r²SCAN gives N on O's site next to Si on Hf's site in monoclinic HfO2 (space group P21/c) a transition level ε(3+/2+) measured from the VBM of 1.23 eV and a transition level ε(2+/−) measured from the VBM of 1.37 eV. r²SCAN with HSE06 band edges predicts that a Rh-on-Zr antisite (Rh_Zr) in NaRhZrO4 (space group Imma) (remark: further charges may be stable; Its formation energy is below zero at every Fermi level, so either the crystal takes up this defect in bulk, or a competing phase that would limit it isn't listed) has a transition level ε(−/2−) measured from the VBM of 2.42 eV and a transition level ε(−/2−) measured down from the CBM of 0.66 eV. HSE06 gives interstitial F in elpasolite Cs2NaScF6 (space group Fm-3m) a transition level ε(+/0) measured from the VBM of 1.08 eV, a transition level ε(+/0) measured down from the CBM of 8.36 eV, a transition level ε(0/−) measured from the VBM of 2.77 eV and a transition level ε(0/−) measured down from the CBM of 6.67 eV. r²SCAN with HSE06 band edges predicts that Fe on Zr's site in tetragonal SrZrO3 (space group I4/mcm) (remark: further charges may be stable; The perfect crystal gains by a distortion that a defect or a carrier set off in another calculation, so it is probably unstable at 0 K, and these numbers are for the undistorted form) has a transition level ε(−/2−) measured from the VBM of 4.00 eV and a transition level ε(−/2−) measured down from the CBM of 1.22 eV. HSE06 gives Si on the Al site (Si_Al) in AgAlTe2 (space group I-42d) (remark: further charges may be stable) a transition level ε(+/−) measured from the VBM of 1.43 eV and a transition level ε(+/−) measured down from the CBM of 0.69 eV. r²SCAN with HSE06 band edges gives Ti on Zr's site in Zr5Ti7O24 (space group Pc) (site 2a at 0 0.08 0) (remark: Its formation energy is below zero at every Fermi level, so either the crystal takes up this defect in bulk, or a competing phase that would limit it isn't listed) a transition level ε(2+/0) measured from the VBM of 0.74 eV and a transition level ε(2+/0) measured down from the CBM of 4.10 eV. HSE06 gives C on the O site (C_O) in TiO2(B) (site multiplicity 4, Wyckoff letter i, coordinates 0.26, 0, 0.15) (remark: further charges may be stable) a transition level ε(4+/2−) measured from the VBM of 3.13 eV and a transition level ε(4+/2−) measured down from the CBM of 1.25 eV. HSE06 predicts that B on the Ge site (B_Ge) in CaMgGe (space group Pnma) has a transition level ε(0/−) measured from the VBM of 0.00 eV and a transition level ε(0/−) measured down from the CBM of 0.29 eV.